First-principles data

formula & space group & case & method & remark & result \\
\hline
Pd3Au2Ge & Cmmm & - & r2SCAN & - & energy above hull 80 meV/atom; cohesive energy 4.07 eV/atom; states at Fermi level 0.34 per eV per atom; unenhanced Sommerfeld coefficient 4.86 mJ/(mol K²); density 13.76 g/cm³; formation energy with spin-orbit coupling -0.233 eV/atom \\
γ-MoNi3 & - & - & PBEsol+DMFT & - & electronic heat capacity coefficient γ 10.228 mJ/(mol K²) \\
ScRu2GaC & Cmcm & - & r2SCAN & - & energy above hull 42 meV/atom; cohesive energy 5.83 eV/atom; states at Fermi level 0.42 per eV per atom; unenhanced Sommerfeld coefficient 4.90 mJ/(mol K²); density 7.74 g/cm³ \\
V2Co3Zn2 & R-3m & - & r2SCAN & - & energy above hull 106 meV/atom; cohesive energy 3.83 eV/atom; states at Fermi level 0.49 per eV per atom; unenhanced Sommerfeld coefficient 7.98 mJ/(mol K²); density 7.76 g/cm³ \\
ScPd2Si3 & C2/m & - & r2SCAN & - & energy above hull 71 meV/atom; cohesive energy 5.00 eV/atom; states at Fermi level 0.44 per eV per atom; unenhanced Sommerfeld coefficient 6.18 mJ/(mol K²); density 5.80 g/cm³ \\
Ti2Pt2AlSb & I-42d & - & r2SCAN & - & vibrational entropy (50 K) 15.0 J/(mol K); vibrational entropy (100 K) 54.6 J/(mol K); vibrational entropy (200 K) 128.4 J/(mol K); vibrational entropy (298 K) 181.2 J/(mol K); vibrational entropy (600 K) 280.8 J/(mol K); vibrational entropy (1000 K) 356.4 J/(mol K) \\
Sr2Pt3AuBi4 & P-4m2 & - & r2SCAN+rVV10 & - & energy above hull 64 meV/atom; cohesive energy 4.19 eV/atom; states at Fermi level 0.37 per eV per atom; unenhanced Sommerfeld coefficient 8.7 mJ/(mol K²); density 11.54 g/cm³; formation energy with spin-orbit coupling -0.484 eV/atom \\
NiAlP & F-43m & (110) surface, 7.7 Å film & PBEsol+DMFT & - & electronic heat capacity coefficient γ 1.743 mJ/(mol K²) \\
Al0.8Mg0.14Ta0.06O1.49 glass & - & - & r2SCAN+rVV10 & a learned potential made the glass & vibrational entropy at 300 K 1.68 k_B per atom; zero-point energy 87.8 meV/atom \\
Ba2WN3 & P-1 & - & r2SCAN & - & vibrational entropy (50 K) 24.0 J/(mol K); vibrational entropy (100 K) 65.4 J/(mol K); vibrational entropy (200 K) 129.6 J/(mol K); vibrational entropy (298 K) 175.8 J/(mol K); vibrational entropy (600 K) 268.8 J/(mol K); vibrational entropy (1000 K) 342.6 J/(mol K) \\
Co5Ir & P4/mmm & -1% biaxial strain in the (001) plane & PBEsol+DMFT & - & electronic heat capacity coefficient γ 65.34 mJ/(mol K²) \\
pyrite-type magnesium peroxide (MgO2) & - & - & harmonic phonons in HSE06 (as a correction to r2SCAN's) & - & ratio of the lowest phonon gap's upper edge to its lower (1 if there is no gap) by HSE06 1.65; zero-point energy by HSE06 80.1 meV per atom; vibrational entropy at 298 K by HSE06 41.7 J/(mol K); harmonic heat capacity at 298 K by HSE06 53.1 J/(mol K) \\